{"formula": "C54 NbSi2", "sg": "Fddd", "xc": "r²SCAN+rVV10, for the best-conducting or the mean polarisation", "lowest plasmon excitation energy (polarization-averaged or polarized along the best-conducting direction) [eV]": 20.23}
{"formula": "rhombohedral Y2Zn17", "sg": "R-3m", "xc": "r²SCAN, for the best-conducting or the mean polarisation", "remark": "above a zero of ε1 at 1.45 eV that is too damped to count", "lowest plasmon excitation energy (polarization-averaged or polarized along the best-conducting direction) [eV]": 12.74}
{"formula": "tetragonal BiThN", "sg": "P4/nmm", "case": "wavelength: 1064, thickness: 10", "xc": "r²SCAN, for the best-conducting or the mean polarisation", "lowest plasmon excitation energy (polarization-averaged or polarized along the best-conducting direction) [eV]": 1.58}
{"formula": "monoclinic MgHf2S4", "sg": "P2/m", "xc": "r²SCAN, for the best-conducting or the mean polarisation", "lowest plasmon excitation energy (polarization-averaged or polarized along the best-conducting direction) [eV]": 2.00}
{"formula": "orthorhombic ZrNiP", "sg": "Pnma", "xc": "r²SCAN, for the best-conducting or the mean polarisation", "remark": "above a zero of ε1 at 0.65 eV that is too damped to count", "lowest plasmon excitation energy (polarization-averaged or polarized along the best-conducting direction) [eV]": 20.11}
{"formula": "Sr2InN", "sg": "Cmcm", "xc": "r²SCAN+rVV10, for the best-conducting or the mean polarisation", "remark": "above a zero of ε1 at 0.34 eV that is too damped to count", "lowest plasmon excitation energy (polarization-averaged or polarized along the best-conducting direction) [eV]": 7.48}